## calcium borohydride borate (Ca3(BH4)3(BO3)) (Cmc21), vacancy-mediated Ca self-diffusion, ion charge: 2, path: the easiest
HSE06 on a learned potential's paths results
migration barrier: 1.36 eV

## PbSr2BaS4 (Imma)
r²SCAN shifted to the HSE06 gap + SOC results
refractive index at long wavelengths: 2.38
electronic permittivity: 5.68
refractive index at 589 nm: 2.56
birefringence at long wavelengths: 0.012
birefringence at 589 nm: 0.023
Abbe number: 8.9

## Bi2Mg2Ba (I4/mmm)
r²SCAN+rVV10 results
elastic constant (C11): 77.7 GPa
elastic constant (C12): 11.4 GPa
elastic constant (C13): 20.1 GPa
elastic constant (C33): 63.1 GPa
elastic constant (C44): 10.1 GPa
elastic constant (C66): 19.5 GPa

## NbLu3O7 (Pnma)
r2SCAN results
hole mass (harmonic mean over directions): 1.855 m_e

## zinc blende aluminium arsenide (F-43m), Al vacancy (VAl), optimal growth conditions for forming the defect
r²SCAN with HSE06 band edges results
formation energy with Fermi level in mid gap: 2.96 eV

## ordered Ga0.4Al0.6P0.8As0.2 (Imm2), at 8 GPa
GFN1-xTB (tight binding) results
remark: without LO-TO splitting
highest zone-center phonon frequency: 471 cm⁻¹

## Ta3Te2 (R32)
G0W0@r²SCAN results
lifetime of electrons at 2 eV by G0W0: 3.6 fs
inelastic mean free path of electrons at 2 eV by G0W0: 1.08 nm
inelastic mean free path of electrons at 5 eV by G0W0: 0.4 nm
lifetime of holes at 2 eV by G0W0: 2.4 fs
inelastic mean free path of holes at 2 eV by G0W0: 0.4 nm

## Bi2Pt2Mg5 (Cmce)
r2SCAN results
electrons per atom (filled shells, Pt 5d): 9.5
band centre from the Fermi level (filled shells, Pt 5d): -3.20 eV
electrons per atom (filled shells, Bi 6s): 1.9
band centre from the Fermi level (filled shells, Bi 6s): -10.98 eV
electrons per atom (filled shells, Bi 6p): 4.2
band centre from the Fermi level (filled shells, Bi 6p): -2.45 eV

## AgGeSbO5 (C2/c), Sb on Ag's site, in the growth that favours it most
r²SCAN with HSE06 band edges results
remark: further charges may be stable
formation energy with Fermi level at valence band top (charge +2): -1.39 eV

## c-Zr3N4 (I-43d)
r2SCAN results
cohesive energy: 6.92 eV per atom

## PtFe8(100) (I4/mmm), slab thickness = 8.6 Å
HSE06 results
remark: doubtful: it includes the strain energy of another functional's geometry
surface energy: 1.97 J/m²

## Ga7Te10 (R32), Fe interstitial defect (Fe_i)
r²SCAN+rVV10, against HSE06's band edges results
defect's donor level, below the conduction-band bottom: 0.35 eV
defect's acceptor level, above the valence-band top: 1.24 eV
defect's deepest level, from the nearer band edge: 0.50 eV

## Er5Si3 contact on Si(001), with interfacial Al
r2SCAN results
interface energy: 0.53 J/m²

## TlPbPrBr6 (P-31c)
HSE06 results
remark: 4f levels left out
calculated band gap: 4.21 eV

## RbHgPuSe3 (Cmcm)
r²SCAN+rVV10 results
volume: 30.1 Å³ per atom

## ZrPd2 (I4/mmm)
r2SCAN results
electron phonon coupling lambda: 0.30
three lowest branches share of lambda: 49 %
superconducting temperature: 0.00 K
superconducting temperature anisotropic: 0.00 K
Sommerfeld coefficient with phonon enhancement: 5.3 mJ/(K² mol of formula units)
states of both spins at Fermi level: 0.58 per eV per atom

## C3HBN (P-3m1)
r²SCAN+rVV10 results
bulk modulus: 138 GPa

## rock salt indium(III) phosphide (Fm-3m), ε = +2.4% along [110], all other strain components zero
HSE06 results
calculated band gap: 0.00 eV
observed: unstrained InP (phase not stated): band gap 1.41 eV (77 K, direct)

## InCuDy (P-62m)
r2SCAN results
wavelength (dip in reflectance): 410 nm
reflectance (dip in reflectance): 44 %

## ordered BaHf0.5Ti0.5O3 (P4mm), Al dopant on a Ti site (AlTi), optimal growth conditions for forming the defect
r²SCAN with HSE06 band edges results
formation energy with Fermi level at valence band top (charge +1): 0.87 eV
formation energy with Fermi level at valence band top (charge -1): 2.25 eV

## K8SnSb4 (Fd-3m)
r²SCAN+rVV10 results
highest phonon frequency: 167 cm-1
highest longitudinal phonon frequency at gamma: 167 cm-1
mean phonon frequency: 96 cm-1
Debye temperature of the mean phonon frequency: 185 K
widest phonon gap: 0 cm-1
zero point energy: 17.9 meV/atom

## ordered Cd0.2Zn0.8S (Imm2)
r2SCAN results
net magnetic moment: 0.00 μB per atom

## Ni2Ag2Zn (I4/mmm)
r2SCAN results
lowest optical phonon at the zone centre (negative if imaginary): 90.73 cm⁻¹

## hafnium silicon selenide (HfSiSe) (P4/nmm), holes
HSE06 + SOC results
Seebeck coefficient at 600 K (doping 1e+20 per cm³): -5 μV/K